Calculated properties

| compound | space group | functional | heat of formation [eV atom⁻¹] |
|---|---|---|---|
| H2Cl4 | Cm | r2SCAN+rVV10 | -0.46 |